- Y8CuAg2 (space group Cm): r²SCAN resistivity–mean free path product along the worst axis 55.2 ×10⁻¹⁶ Ω m², transport spin polarization P_t 3 %